OsAlCl6 [R-3m], on the lattice of OsTlCl6 / DFT (PBEsol) / highest Gamma-point phonon wavenumber of the calculated cell 401.8 1/cm / highest spin magnetic moment among all atomic sites 1.567 μ_B
Al3Pt2PdZr3 [P-62m, no. 189] / DFT (r2SCAN) / bulk modulus B0 160 GPa
Rh2FeCuO5 [P-6m2, no. 187] / r2SCANh / theoretical Eg 1.18 eV
GeSi10C [P3m1, no. 156], (11-20) biaxial strain, ε = +0.75% / DFT (PBEsol) / frequency of the lowest Γ-point optical mode (negative values denote imaginary frequencies) 64.47 1/cm
Ca3La3Au4 [Amm2] / DFT (r2SCAN) / imaginary part of the interband dielectric function at 0.5 eV 99 / imaginary part of the interband dielectric function at 0.75 eV 60 / imaginary part of the interband dielectric function at 1 eV 39 / imaginary part of the interband dielectric function at 1.25 eV 23 / imaginary part of the interband dielectric function at 1.5 eV 20 / imaginary part of the interband dielectric function at 2 eV 11
ZnCu2SiTe2S2 [C2, no. 5], substitutional phosphorus on the silicon site / r2SCAN with HSE06 band edges / number of unpaired electrons (q = +1) 0.00 / number of unpaired electrons (q = 0) 1 / number of unpaired electrons (q = -1) 0.00
Cs3I2Cl [P-3m1] / r2SCAN shifted to the HSE06 gap+SOC / direct-transition absorption onset at α = 1 × 10⁴ cm⁻¹ 4.82 eV / theoretical blueshift of the absorption onset from the bandgap 0.10 eV / direct-transition absorption onset at α = 10 × 10⁴ cm⁻¹ 5.36 eV / linear absorption coefficient (direct transitions, 589 nm) 0.00 per μm / ideal solar cell efficiency η (thickness L = 0.5 μm, direct absorption) 0.0 %
BiSrO2Br [Cmcm, no. 63], vacancy on the strontium sublattice, at the chemical potential limit most favorable to the defect / r2SCAN with HSE06 band edges / formation energy with the Fermi level at midgap 0.98 eV
indium gallium zinc oxide [P2/m, no. 10], substitutional tin on the gallium site neighboring a vacancy on the indium sublattice, ordered alloy phase / hybrid DFT (HSE06) (remark: the host may rearrange around Sn_Ga–v_In(+1); Sn_Ga–v_In can rearrange into a lower defect) / total spin moment for q = +1 1 μ_B
VSe3 [P2_1/m, no. 11], calculated at 600 K / r2SCAN+rVV10 / median free path of the heat carriers 16 nm / median phonon group velocity (heat-carrying modes) 1.9 km s⁻¹ / median lifetime of heat-carrying phonons 6.6 ps
AuFeO2 [R-3m, no. 166], (01-12)-oriented surface / r2SCAN+U / specific surface energy 0.76 J/m^2
CdZn2S3 [Cc], Cd on Zn's site, site 4a at 0.0 0.25 0.5, in the growth that favours it most / r2SCAN with HSE06 band edges / defect formation energy at the valence band maximum (q = 0) 0.11 eV
glassy Si0.82Mg0.18O1.463N0.238 / DFT (r2SCAN) (remark: a learned potential made the glass) / total dielectric constant (electronic + ionic) 5.630
CuK2P2O7 [Pnma, no. 62] / hybrid DFT (HSE06) / largest absolute integrated magnetization in any Cu atomic sphere 0.77 μ_B
Ga3AgPd4Ca2 [P-4m2, no. 115] / DFT (r2SCAN) / electronic density of states at the Fermi level N(EF) 0.37 per eV per atom
Al4La [I4/mmm, no. 139] / DFT (r2SCAN) / plasma frequency 5.1 eV / ⟨v_F²⟩^(1/2) 0.64 ×10⁶ m/s / density of states at the Fermi level for both spins 0.51 per eV per atom / Eliashberg coupling constant λ 0.53 / electron-phonon coupling parameter for transport 0.54 / λtr-weighted median phonon energy 14 meV